First-principles data

Formula	Space group	Case	Method	Result
AgCu3F9	P21/m	(010) surface, ending in AgF3 over 3 F and, on the other side, ending in 3 F over 3 Cu	DFT-r2SCAN	average surface formation energy 0.49 J/m²; average tensile surface stress (τ11 + τ22)/2 0.5 N/m
kappa-phase Hf9Mo4Si	-	(10-10)-oriented surface, top layer 2 Hf, then 2 Hf and, on the other side, top layer 2 Hf, then Si	DFT-r2SCAN	average surface formation energy 2.18 J/m²; average tensile surface stress (τ11 + τ22)/2 1.4 N/m
ErFe2Ge2	I4/mmm	(001)-oriented surface, top layer Er, then Ge and, on the other side, top layer Ge, then 2 Fe	DFT-r2SCAN	average surface formation energy 1.68 J/m²; average tensile surface stress (τ11 + τ22)/2 0.1 N/m
HfZr4C5	I4/mmm	(101)-oriented surface, top layer a half layer of C, then Zr, C, Zr, C, Zr, C and Hf and, on the other side, top layer a half layer of C, then Zr, C and Hf	DFT-r2SCAN	average surface formation energy 3.62 J/m²; average tensile surface stress (τ11 + τ22)/2 0.3 N/m
Mn2VGe	Fm-3m	(111)-oriented surface, top layer Mn, then Ge and, on the other side, top layer V, then Mn	DFT-r2SCAN	average surface formation energy 1.76 J/m²; average tensile surface stress (τ11 + τ22)/2 1.2 N/m
Ca2Ni4ZnP3	P-4m2	(100)-oriented surface, top layer CaNi2P2, then CaNi2ZnP and, on the other side, top layer CaNi2ZnP, then CaNi2P2	DFT-r2SCAN	average surface formation energy 1.19 J/m²; average tensile surface stress (τ11 + τ22)/2 2.3 N/m
PrNi5	P6/mmm	(10-11)-oriented surface, top layer Ni, then Ni and Ni and, on the other side, top layer PrNi2, then Ni	DFT-r2SCAN	average surface formation energy 2.02 J/m²; average tensile surface stress (τ11 + τ22)/2 1.9 N/m
Nb2Mn3Ni	P6_3/mmc	(0001)-oriented surface, top layer Ni, then Nb and, on the other side, top layer Nb, then 3 Mn	DFT-r2SCAN	average surface formation energy 2.76 J/m²; average tensile surface stress (τ11 + τ22)/2 -0.7 N/m
Y2Sc4Al3C3	C2/c	(110)-oriented surface, top layer Sc, then ScC and, on the other side, top layer Sc, then C and Y	DFT-r2SCAN	average surface formation energy 1.54 J/m²; average tensile surface stress (τ11 + τ22)/2 0.4 N/m
Ir2AuZn3	Cmmm	(010) surface, ending in AuZn over Ir and, on the other side, ending in Ir over Zn	DFT-r2SCAN	average surface formation energy 1.78 J/m²; average tensile surface stress (τ11 + τ22)/2 3.0 N/m
Ba3Bi4O12	Im-3m	(310)-oriented surface, top layer a half layer of O, then O and, on the other side, top layer a half layer of O, then 2 O and Ba2Bi2O2	DFT-r2SCAN	average surface formation energy 0.83 J/m²; average tensile surface stress (τ11 + τ22)/2 0.8 N/m
Cu2AlBS4	I-4	(102)-oriented surface, top layer S, then Cu2AlBS2	DFT-r2SCAN	average surface formation energy 0.59 J/m²; E − E_VBM of occupied surface states 0.38 eV; energy of the lowest unoccupied surface state below the CBM 0.69 eV; average tensile surface stress (τ11 + τ22)/2 0.2 N/m